{"compound": "Gd5Si3 in contact with ZnO(000-1)", "method": "r2SCAN meta-GGA", "interfacial energy γ [J m-2]": -3.88}
{"compound": "monoclinic Ac5Sn2O12", "space_group": "C2/m", "method": "r2SCAN meta-GGA", "density of states at the Fermi energy including spin-orbit interaction [per eV per atom]": 0.60}
{"compound": "rhombohedral Rb3K3TeS2Se3", "space_group": "R3", "system": "+1.5% [1-100] uniaxial strain, lateral dimensions fixed", "method": "GLLB-SC", "calculated Eg [eV]": 2.29}
{"compound": "cubic ordered Ga0.875Al0.125", "space_group": "Fm-3m", "method": "r2SCAN meta-GGA", "unscreened Drude ħω_p [eV]": 11.42, "lowest plasmon frequency [eV]": 13.92, "plasmonic FOM (−Re ε/Im ε) at 633 nm": 4.2, "solar absorptivity of the opaque material [%]": 6, "T_vis of a 10 nm film [%]": 8, "avg. Im ε_inter for λ from 800 to 2500 nm": 81}
{"compound": "monoclinic YMn2B2", "space_group": "C2/c", "method": "r2SCAN+SOC", "net spin magnetization [T]": 0.91}
{"compound": "Ni2AuIn", "space_group": "P4/mmm", "method": "OFR2", "ΔHf [eV atom⁻¹]": -0.12}
{"compound": "tetragonal MgRhGe4", "space_group": "I4/mcm", "method": "r2SCAN meta-GGA", "Rh 4d PDOS at EF (states/eV/Rh atom)": 0.44, "Ge 4s PDOS at EF (states/eV/Ge atom)": 0.081, "Ge 4p PDOS at EF (states/eV/Ge atom)": 0.24}
{"compound": "Al2Ti2O7", "space_group": "C2/c", "system": "+0.75% uniaxial strain along [001]", "method": "r2SCAN meta-GGA", "remark": "doubtful", "reciprocal of the direction-averaged inverse hole effective mass [m0]": 2.604}
{"compound": "NaLaNiWO6", "space_group": "P21/m", "method": "r2SCAN+U", "EFG Vzz (W) [×10²¹ V/m²]": 9.09, "electric field gradient asymmetry η at the tungsten nucleus": 0.21}
{"compound": "BeZnSn2N4", "space_group": "I-4", "method": "optPBE-vdW", "electron effective mass [m0]": 0.09}
{"compound": "orthorhombic HfPd", "space_group": "Cmcm", "method": "r2SCAN meta-GGA", "shear modulus G [GPa]": 34, "Young's modulus [GPa]": 96}
{"compound": "ScAuGa5", "space_group": "P4/mmm", "method": "r2SCAN meta-GGA", "real permittivity ε′ at 633 nm": -8.7, "ε″(633 nm)": 27}
{"compound": "CuC12N4H8Br2", "space_group": "P-1", "method": "r2SCAN+rVV10 shifted to the HSE06 gap", "index of refraction at 19° to the b-axis for a wavelength of 589 nm": 1.73, "principal refractive index at 589 nm (32° from a)": 1.91, "principal refractive index at 589 nm (axis inclined 19° to c)": 2.11}
{"compound": "rhombohedral LaNi8", "space_group": "R-3m", "system": "double counting: fixed, bands: r2scan, kelvin: 600", "method": "r2SCAN+DMFT at 600 K with a fixed double counting, paramagnetic", "Eg (DMFT, paramagnetic) [eV]": 0.0, "largest dynamically screened local magnetic moment along a single axis in the paramagnetic phase (DMFT) [μ_B]": 0.70, "largest DMFT instantaneous local moment m_inst along the spin quantisation axis [μ_B]": 1.05}
{"compound": "monoclinic Mn2TaSe6", "space_group": "C2/m", "method": "r2SCAN+rVV10", "E_exf [meV Å⁻²]": 22.2, "exfoliation energy per atom [meV atom⁻¹]": 82, "monolayer DOS at EF [per eV per atom]": 0.29, "VB–CB overlap (monolayer) [eV]": 0.52, "work function of the layer [eV]": 5.17}
{"compound": "Sr3GaAlSi2", "space_group": "Imm2", "method": "r2SCAN meta-GGA", "Si 3p PDOS per atom integrated over occupied states": 3.7, "silicon 3p band centre (filled states only, Fermi level at zero) [eV]": -2.08}
{"compound": "hexagonal Hf3Co2Cu3", "space_group": "P-62m", "method": "r2SCAN meta-GGA", "shortest Hf–Co distance [Å]": 2.56, "shortest Cu–Cu distance [Å]": 2.58}
{"compound": "monoclinic WF5", "space_group": "C2/c", "method": "r2SCAN+U+rVV10", "average vibrational frequency of the tungsten atoms [cm-1]": 177, "average vibrational frequency of the fluorine atoms [cm-1]": 315}
{"compound": "Sc4HfNi5", "space_group": "P4/mmm", "method": "r2SCAN meta-GGA", "mean atoms-in-molecules (AIM) basin volume for Sc [Å³]": 10.9, "mean atoms-in-molecules (AIM) basin volume for Hf [Å³]": 13.8, "mean atoms-in-molecules (AIM) basin volume for Ni [Å³]": 19.9}
{"compound": "hexagonal Mg(SH)Cl", "space_group": "P6_3mc", "method": "r2SCAN+rVV10", "crystal density [g cm⁻³]": 2.08, "ΔE vs. competing phases [meV atom⁻¹]": 46, "cohesive energy of the solid [eV atom⁻¹]": 3.43}
{"compound": "tetragonal V2CrGa", "space_group": "P4/mmm", "method": "r2SCAN meta-GGA", "net magnetization [μB/atom]": 0.00}
{"compound": "hexagonal Sc2Ni3Al", "space_group": "P6_3/mmc", "method": "r2SCAN meta-GGA", "C11 [GPa]": 258, "C12 [GPa]": 65.7, "C13 [GPa]": 83.8, "C33 [GPa]": 249, "C44 [GPa]": 38.8}
{"compound": "rhombohedral ZnSnSbAs", "space_group": "R3m", "method": "r2SCAN+rVV10", "remark": "without LO-TO splitting", "highest-frequency Γ mode without LO–TO splitting [cm-1]": 234}
{"compound": "PbSi3O8", "space_group": "P3221", "method": "r2SCAN meta-GGA", "ΔHf [eV atom⁻¹]": -2.39}